Computed values

- CaPt5Si2 (I4/mmm): r2SCAN volume of the conventional unit cell 248.2 Å³, number of formula units Z 2, volume per atom 15.51 Å³
- TaRhCu2Ni2 (Imm2): r2SCAN cell volume 146.8 Å³, number of atoms in the cell 12
- Mo3Co2NiSi3 (P3m1): HISS conventional cell volume (Z = 1) 123.5 Å³
- Ga2SbTeSe3 (Cm): PBEsol unit-cell volume 363.3 Å³, number of atoms in the cell 14, volume per atom 25.95 Å³
- CaTiSeO6 (P-31c): SevenNet-0 (machine-learned potential) unit cell volume 222.8 Å³, number of formula units Z 2, volume per atom 12.38 Å³
- GaTaC2 (P63mc): PET-OMat-S (machine-learned potential) cell volume V 108.6 Å³, number of formula units Z 2
- NaInBiH (P6_3mc): r2SCAN cell volume (Z = 2) 207.7 Å³
- tetragonal AgGaS2: PBE unit cell volume 353.6 Å³, number of formula units Z 4, volume per atom 22.10 Å³
- Al8AsPSb6 (Amm2): PET-OMat-S (machine-learned potential) unit cell volume (32 atoms) 895.4 Å³
- Ga2ScIn3N6 (P1): PET-OMat-S (machine-learned potential) unit-cell volume 171.9 Å³, number of atoms in the cell 12
- Cu3Au-type PdCu3: PBEsol volume of the unit cell (Z = 1) 49.21 Å³, volume per atom 12.30 Å³
- TaNbZnNi (P4mm): PET-OMat-S (machine-learned potential) unit cell volume (Z = 1) 61.38 Å³
- Li2Pb (Cmcm): SG4 unit cell volume 239.0 Å³, number of formula units Z 4
- CrIrCo2 (Cmcm): PBEsol cell volume (16 atoms) 179.8 Å³
- Pb2MnO4 (P-42_1c): B3LYP unit cell volume (Z = 8) 900.5 Å³
- La2Ni3 (Cmce): r2SCAN conventional cell volume (20 atoms) 379.0 Å³, volume per atom 18.95 Å³